LDA run on KLaTi2O6 in P4/mmm finished: unit cell volume = 114.7 Å³, number of atoms in the cell = 10, volume per atom = 11.47 Å³
r²SCAN run on Ni3In2Ge in P-6m2 finished: cell volume (6 atoms) = 95.40 Å³
r2SCAN+rVV10 run on C16H12ClNOS in P-1, No. 2 finished: unit-cell volume = 677.1 Å³, number of formula units Z = 2, volume per atom = 10.58 Å³
PET-OMat-S (machine-learned potential) run on Pd2Cu3Ag2 in Cm, No. 8 finished: conventional cell volume (Z = 2) = 203.7 Å³
r²SCAN run on Rh4Zn in I4/m, No. 87 finished: conventional cell volume = 136.4 Å³, number of atoms in the cell = 10
GGA-PBEsol run on Ru2CoRh3 in P3m1 finished: conventional cell volume (6 atoms) = 78.00 Å³
rVV10 run on monoclinic NO2 in P2_1/c, No. 14 finished: unit cell volume = 153.0 Å³, number of formula units Z = 4
r²SCAN run on LiAgGa2Se4 in I-4, No. 82 finished: unit-cell volume = 385.8 Å³, number of atoms in the cell = 16
r²SCAN run on Bi2ScO4I in P4/mmm finished: cell volume V = 140.2 Å³, number of atoms in the cell = 8
MACE-MPA-0 (machine-learned potential) run on Ca2Si3GeO10 in P-1 finished: unit-cell volume = 173.1 Å³, number of formula units Z = 1
r2SCAN+rVV10 run on BeHI in Cmc2_1, No. 36 finished: unit-cell volume (Z = 4) = 239.2 Å³, volume per atom = 19.93 Å³
MACE-MPA-0 (machine-learned potential) run on RuCo6Ag3 in P3m1, No. 156 finished: cell volume V (Z = 1) = 135.3 Å³, volume per atom = 13.53 Å³
r²SCAN run on PbBiO2F in P-1 finished: cell volume = 177.6 Å³, number of formula units Z = 2, volume per atom = 17.76 Å³
GGA-PBE run on TiCrP in P-62m, No. 189 finished: volume of the unit cell (Z = 3) = 115.4 Å³
rev-vdW-DF2 run on ordered Zr0.5Ti0.5Te2 in P2/m, No. 10 finished: unit cell volume = 168.7 Å³, number of atoms in the cell = 6
LDA run on ordered Sn0.3Ge0.4Si0.3 in Cm, No. 8 finished: unit cell volume = 486.0 Å³, number of atoms in the cell = 20, volume per atom = 24.30 Å³
r²SCAN run on HoSb in Fm-3m finished: volume of the unit cell = 233.8 Å³, number of atoms in the cell = 8, volume per atom = 29.22 Å³
r²SCAN run on MnIr3Al2 in P-3m1, No. 164 finished: unit cell volume (6 atoms) = 81.63 Å³
r²SCAN run on SrLa2Al3O9 in P-3m1, No. 164 finished: volume of the unit cell (Z = 1) = 163.5 Å³
MACE-MPA-0 (machine-learned potential) run on PbSnZn2Te4 in C2/m, No. 12 (remark: doubtful: it relaxed to a cell whose proportions differ from the given one's by over 8%) finished: unit-cell volume (16 atoms) = 476.6 Å³
PET-MAD-S 1.6 (machine-learned potential) run on Be2Zn2TeSe3 in Pm, No. 6 finished: unit cell volume = 169.8 Å³, number of formula units Z = 1
rev-vdW-DF2 run on GeN2S2O8F6 in C2/m finished: volume of the conventional unit cell = 528.6 Å³, number of atoms in the cell = 38
r²SCAN run on CsHg in P-1, No. 2 finished: unit cell volume (Z = 4) = 390.4 Å³
r2SCAN+rVV10 run on Li4SnS4 in I-42m, No. 121 finished: unit-cell volume = 378.4 Å³, number of formula units Z = 2
r²SCAN run on BaNiPtGe2 in I-4m2, No. 119 finished: conventional cell volume (10 atoms) = 214.9 Å³, volume per atom = 21.49 Å³
r²SCAN run on Mg3Zr5 in Amm2, No. 38 finished: cell volume V (Z = 2) = 364.3 Å³
r²SCAN run on Pr2GaSe in Cmcm, No. 63 finished: conventional cell volume (16 atoms) = 437.8 Å³, volume per atom = 27.36 Å³
r²SCAN run on TiNbV4 in F-43m, No. 216 finished: unit cell volume = 357.4 Å³, number of formula units Z = 4, volume per atom = 14.89 Å³
PET-OMat-S (machine-learned potential) run on Ti4CoIr3 in Cmmm, No. 65 finished: cell volume V = 235.7 Å³, number of atoms in the cell = 16
r²SCAN run on Co2B in Pnma, No. 62 finished: unit cell volume = 104.2 Å³, number of atoms in the cell = 12
GGA-PBEsol run on Pd7Cu in Fm-3m finished: cell volume = 454.5 Å³, number of formula units Z = 4
GGA-PBE run on cubic TiO2 in Fm-3m, No. 225 finished: unit-cell volume = 113.3 Å³, number of atoms in the cell = 12